Computed values

r2SCAN meta-GGA run on AsBiC2Zr4 in P-6m2, No. 187 finished: interband part of Im ε(ω) at a photon energy of 0.5 eV = 51, interband part of Im ε(ω) at a photon energy of 0.75 eV = 43, interband part of Im ε(ω) at a photon energy of 1 eV = 46, interband part of Im ε(ω) at a photon energy of 1.25 eV = 33, interband part of Im ε(ω) at a photon energy of 1.5 eV = 24, interband part of Im ε(ω) at a photon energy of 2 eV = 16
r2SCAN meta-GGA run on BP2Ti6 in P-62m, No. 189 finished: CIELAB lightness L* = 79, CIELAB a* (+ red, − green) = 2, b* coordinate in CIELAB colour space = 14, CIELAB chroma C* = 14
GGA-PBEsol run on CdSnS2 in P63mc finished: hole effective mass mh* harmonically averaged over directions = 0.916 m_e, G_VRH = 10.99 GPa, VRH Young's modulus = 30.25 GPa, single-crystal elastic constant C11 = 51.13 GPa, single-crystal elastic constant C12 = 35.69 GPa
r2SCAN meta-GGA run on Cu2Mn3S8Ti in R-3m, No. 166 finished: maximum local moment m_max = 3.60 Bohr magnetons, saturation magnetic polarisation Js = 0.52 T, spin polarization ratio at the Fermi energy (absolute value) = 99 %, energy advantage of parallel spin alignment over the best alternative arrangement = 26 meV per magnetic atom
r2SCAN meta-GGA run on PrCuSb2 in P4/nmm, (102) surface finished: r2SCAN molecular adsorption energy of H2 = -0.14 eV
r2SCAN meta-GGA run on Fe4MnRu in F-43m, No. 216 finished: computed band-gap energy = 0.0 eV
r2SCAN+rVV10 run on KSbTe2(10-17) surface in R-3m, No. 166 finished: E_surf = 0.3 J/m²
r2SCAN meta-GGA run on BaPdV2O8 in P-3 finished: ν of the strongest IR band = 716 cm⁻¹, infrared intensity IIR of the strongest IR-active phonon = 10274 km/mol, sum of infrared (IR) band intensities = 13745 km/mol, highest polar LO phonon frequency = 954 cm⁻¹